DFT results

compound; space group; functional; remark; result
AsP3; No. 8; HSE06 + SOC; -; "undoped electrical conductivity over relaxation time at 300 K 9.8e-05 ×10¹⁸ per Ω m s; undoped electrical conductivity over relaxation time at 600 K 0.059 ×10¹⁸ per Ω m s; undoped electrical conductivity over relaxation time at 900 K 0.63 ×10¹⁸ per Ω m s"
ordered Ba1.5Sr1.5SbN; No. 194; HSE06 + SOC; -; "intrinsic a-axis conductivity normalised by the relaxation time τ at 600 K 1.6e-05 ×10¹⁸ per Ω m s; intrinsic a-axis conductivity normalised by the relaxation time τ at 900 K 0.0020 ×10¹⁸ per Ω m s; intrinsic c-axis conductivity per unit relaxation time (σ_c/τ) at T = 600 K 2.4e-05 ×10¹⁸ per Ω m s; intrinsic c-axis conductivity per unit relaxation time (σ_c/τ) at T = 900 K 0.0024 ×10¹⁸ per Ω m s"
Cu2BeSiTe4; I-42m; r2SCAN + SOC; The undoped crystal's own electrons and holes change the coefficient by 10 μV/K or more up to 10¹⁸ per cm³ at 300 K, up to 10¹⁹ at 600 K and up to 10²⁰ at 900 K, and the second set's often at heavier doping and lower temperature too. Those values, of which some even have their sign reversed, hang on the gap, and on giving electrons and holes the same relaxation time. r2SCAN usually makes a gap too narrow. HSE06 gives these bands a gap of 0.64 eV; "intrinsic a-axis conductivity normalised by the relaxation time τ at 300 K 0.045 ×10¹⁸ per Ω m s; intrinsic a-axis conductivity normalised by the relaxation time τ at 600 K 0.65 ×10¹⁸ per Ω m s; intrinsic a-axis conductivity normalised by the relaxation time τ at 900 K 2.3 ×10¹⁸ per Ω m s; intrinsic c-axis conductivity per unit relaxation time (σ_c/τ) at T = 300 K 0.028 ×10¹⁸ per Ω m s; intrinsic c-axis conductivity per unit relaxation time (σ_c/τ) at T = 600 K 0.42 ×10¹⁸ per Ω m s; intrinsic c-axis conductivity per unit relaxation time (σ_c/τ) at T = 900 K 1.4 ×10¹⁸ per Ω m s"
K2Pb2O3; I213; HSE06 + SOC; -; undoped electrical conductivity over relaxation time at 900 K 5.9e-05 ×10¹⁸ per Ω m s
Ca3Ga5; No. 63; HSE06 + SOC; -; "intrinsic a-axis conductivity normalised by the relaxation time τ at 300 K 360 ×10¹⁸ per Ω m s; intrinsic a-axis conductivity normalised by the relaxation time τ at 600 K 350 ×10¹⁸ per Ω m s; intrinsic a-axis conductivity normalised by the relaxation time τ at 900 K 340 ×10¹⁸ per Ω m s; undoped electrical conductivity over relaxation time along the b axis at 300 K 95 ×10¹⁸ per Ω m s; undoped electrical conductivity over relaxation time along the b axis at 600 K 96 ×10¹⁸ per Ω m s; undoped electrical conductivity over relaxation time along the b axis at 900 K 97 ×10¹⁸ per Ω m s"
PdSnS; No. 29; HSE06 + SOC; -; "intrinsic a-axis conductivity normalised by the relaxation time τ at 300 K 0.0038 ×10¹⁸ per Ω m s; intrinsic a-axis conductivity normalised by the relaxation time τ at 600 K 0.31 ×10¹⁸ per Ω m s; intrinsic a-axis conductivity normalised by the relaxation time τ at 900 K 1.7 ×10¹⁸ per Ω m s; undoped electrical conductivity over relaxation time along the b axis at 300 K 0.0048 ×10¹⁸ per Ω m s; undoped electrical conductivity over relaxation time along the b axis at 600 K 0.43 ×10¹⁸ per Ω m s; undoped electrical conductivity over relaxation time along the b axis at 900 K 2.5 ×10¹⁸ per Ω m s"
ordered MgSiAs1.5P0.5; No. 5; HSE06 + SOC; -; undoped electrical conductivity over relaxation time at 900 K 5.5e-05 ×10¹⁸ per Ω m s
AgNb(PO4)2; No. 12; r2SCAN + SOC; The holes are so heavy that they may hop rather than move in bands, which the calculation assumes; undoped electrical conductivity over relaxation time at 900 K 0.00016 ×10¹⁸ per Ω m s